Calculated properties

Within DFT (r2SCAN), GaSi18As6 (space group P-31m, trigonal) is found to have a unit-cell volume (25 atoms) of 546.2 Å³.

GeTe (space group F-43m) was studied in DFT (PBEsol), where its cell volume (Z = 4) equals 289.8 Å³ and its volume per atom equals 36.22 Å³.